Simulation summary

Compound  Space group  Functional  Remark  Result
NbAs  #109  PBEsol  -  unit cell volume (8 atoms) 137.2 Å³; volume per atom 17.15 Å³
Mn₆Bi₂P  #189  PBEsol  doubtful: it relaxed to a cell whose proportions differ from the given one's by over 8%  volume of the conventional unit cell (Z = 1) 135.5 Å³